Within r2SCAN+rVV10 shifted to the HSE06 gap, Cd2Ge2As3P (space group #5) is found to have a computed absorption onset energy minus bandgap of 0.23 eV, an energy at which direct absorption first reaches 10 per micrometre of 2.05 eV, a direct absorption coefficient at 589 nm of 14 per μm and an ideal solar cell efficiency η (thickness L = 0.5 μm, direct absorption) of 23.1 %.
ZnIn2S4 (space group P63mc) was studied in r2SCAN+rVV10, where its second-order elastic constant C11 equals 109 GPa, its second-order elastic constant C12 equals 48.2 GPa, its second-order elastic constant C13 equals 28.4 GPa, its second-order elastic constant C33 equals 64.0 GPa and its second-order elastic constant C44 equals 12.3 GPa.
Within r2SCAN+rVV10, Bi2Ge2Se5 (space group #164) is found to have a mean atomic volume of 26.6 Å³/atom.
Within r²SCAN, SbO2 (antimony dioxide) (space group #8) (non-spin-polarized) is found to have a calculated density of 5.17 g/cm³ and an atomisation energy per atom of 4.10 eV atom⁻¹. In experiments on SbO2 (cervantite, Pna21), the density is 6.64 g/cm³ (synthetic). In experiments on SbO2 (phase not stated), the cohesive energy is 4.1853 eV per atom (0 K).
Within r2SCAN + spin-orbit coupling, KVO(PO4) (space group Pna21) is found to have a net spin magnetization of 0.11 T.
Zr2NiPt (space group #38) was studied in r²SCAN, where its 400–700 nm absorption cross section per volume of a sphere in water in the small-particle limit equals 14 μm²/μm³ and its 700–1350 nm absorption cross section per volume of a sphere in water in the small-particle limit equals 5.1 μm²/μm³.
Within r²SCAN, LaCu3Al5 (space group Cmcm) is found to have a mean atomic volume of 17.2 Å³/atom.
Within r²SCAN, GaSn5 (space group #65) is found to have an EFG tensor eigenvalue Vzz for Ga of 5.36 ×10²¹ V/m², an EFG asymmetry parameter η at the Ga site of 0.06, an abs(CQ) for Ga of 22.2 MHz and a frequency of the uppermost Ga NQR line of 11.1 MHz.
Within r²SCAN, La2Y4Sn3O2 (space group I4/mmm) (remark: metallic, and in good metals electrons carry most of the heat) is found to have a K/μ of 1.70, a speed of sound (longitudinal) of 4.71 km s⁻¹, a transverse acoustic velocity of 2.71 km s⁻¹, a Debye velocity of 3.01 km s⁻¹, a Debye temperature (ΘD) of 303 K and a minimal lattice thermal conductivity (k_min) of 0.65 W m-1 K-1.
Within Boltzmann equation in PET-MAD, on a structure that the potential relaxed and DFT didn't, Bi6RuO12 (space group R-3) (temperature: 300) is found to have a phonon ⟨Γ/ω⟩ at 300 K (MLIP, BTE) of 8.14 %.
CH2N4O (space group #92) was studied in r2SCAN + spin-orbit coupling, where its spin-orbit-induced spin splitting in the valence band equals 0.00 meV and its magnitude of the conduction-band spin splitting equals 1 meV.
Within r2SCAN+rVV10, a cubic ScNiSb (110)/tetragonal Pr2O2Te (103) stack is found to have a separation work of 1.12 J/m^2, a minimum interfacial distance of 2.03 Å and a potential step due to the interface dipole of 0.818 eV.